Simulation summary

Y2Pd2Al (Immm) by r2SCAN meta-GGA → unscreened free-carrier plasma energy ħω_p 4.20 eV, minimum unscreened plasma energy over polarizations 2.79 eV, first (lowest) plasmon energy 12.54 eV, negative of the ratio of the real to the imaginary part of the permittivity at 633 nm 0.68, percentage of solar radiation absorbed by an opaque slab 38 %, VLT (10 nm film) 40 %
Zn5Ga2 (I4/mmm, tetragonal) by r2SCAN meta-GGA → unscreened free-carrier plasma energy ħω_p 10.15 eV, minimum unscreened plasma energy over polarizations 9.04 eV, first (lowest) plasmon energy 12.91 eV, negative of the ratio of the real to the imaginary part of the permittivity at 633 nm 1.8, percentage of solar radiation absorbed by an opaque slab 10 %, VLT (10 nm film) 10 %
Sc2Ga9Al (P4/mmm, tetragonal) by r2SCAN meta-GGA → unscreened free-carrier plasma energy ħω_p 6.34 eV, minimum unscreened plasma energy over polarizations 5.40 eV, first (lowest) plasmon energy 14.45 eV, negative of the ratio of the real to the imaginary part of the permittivity at 633 nm 0.84, percentage of solar radiation absorbed by an opaque slab 21 %, VLT (10 nm film) 10 %
ZrMnCu4 (F-43m, cubic) by r2SCAN meta-GGA → unscreened free-carrier plasma energy ħω_p 4.13 eV, first (lowest) plasmon energy 10.71 eV, negative of the ratio of the real to the imaginary part of the permittivity at 633 nm 0.09, percentage of solar radiation absorbed by an opaque slab 40 %, VLT (10 nm film) 23 %, average interband ε₂ between 800 and 2500 nm 38
SrAg3Al3 (P21/m, monoclinic) by r2SCAN meta-GGA → unscreened free-carrier plasma energy ħω_p 3.82 eV, minimum unscreened plasma energy over polarizations 3.24 eV, first (lowest) plasmon energy 10.91 eV, negative of the ratio of the real to the imaginary part of the permittivity at 633 nm 0.44, percentage of solar radiation absorbed by an opaque slab 32 %, VLT (10 nm film) 21 %
NiRh4CuIn2 (P4/mmm, tetragonal) by r2SCAN meta-GGA → unscreened free-carrier plasma energy ħω_p 4.56 eV, minimum unscreened plasma energy over polarizations 4.50 eV, negative of the ratio of the real to the imaginary part of the permittivity at 633 nm 0.23, percentage of solar radiation absorbed by an opaque slab 38 %, VLT (10 nm film) 22 %, spectral extent of optical hyperbolicity 0.00 eV
Y3RuAg (C2/m, monoclinic) by r2SCAN meta-GGA → unscreened free-carrier plasma energy ħω_p 2.46 eV, minimum unscreened plasma energy over polarizations 2.29 eV, first (lowest) plasmon energy 11.54 eV, percentage of solar radiation absorbed by an opaque slab 44 %, VLT (10 nm film) 27 %, spectral extent of optical hyperbolicity 0.00 eV
LaIrPtAl5 (Imm2, orthorhombic) by r2SCAN meta-GGA → unscreened free-carrier plasma energy ħω_p 4.77 eV, minimum unscreened plasma energy over polarizations 3.96 eV, first (lowest) plasmon energy 15.25 eV, negative of the ratio of the real to the imaginary part of the permittivity at 633 nm 0.12, percentage of solar radiation absorbed by an opaque slab 40 %, VLT (10 nm film) 25 %
Sc4PS3 (Pm-3m) by r2SCAN meta-GGA → unscreened free-carrier plasma energy ħω_p 5.58 eV, first (lowest) plasmon energy 19.07 eV, negative of the ratio of the real to the imaginary part of the permittivity at 633 nm 0.62, percentage of solar radiation absorbed by an opaque slab 41 %, VLT (10 nm film) 76 %, average interband ε₂ between 800 and 2500 nm 3.0
La3PSe2 (Immm, orthorhombic) by r²SCAN+rVV10 → unscreened free-carrier plasma energy ħω_p 4.48 eV, minimum unscreened plasma energy over polarizations 3.97 eV, first (lowest) plasmon energy 1.72 eV, width of the transparent window on the high-energy side of the plasmon 0.07 eV, percentage of solar radiation absorbed by an opaque slab 54 %, VLT (10 nm film) 78 %
Sr2Sn3Ge (Pmm2, orthorhombic) by r2SCAN meta-GGA → unscreened free-carrier plasma energy ħω_p 4.62 eV, minimum unscreened plasma energy over polarizations 3.85 eV, first (lowest) plasmon energy 11.57 eV, percentage of solar radiation absorbed by an opaque slab 47 %, VLT (10 nm film) 29 %, spectral extent of optical hyperbolicity 0.61 eV
Sr3Ni4Ge4 (I-43m) by r2SCAN meta-GGA → unscreened free-carrier plasma energy ħω_p 2.54 eV, first (lowest) plasmon energy 13.95 eV, negative of the ratio of the real to the imaginary part of the permittivity at 633 nm 0.27, percentage of solar radiation absorbed by an opaque slab 46 %, VLT (10 nm film) 33 %, average interband ε₂ between 800 and 2500 nm 35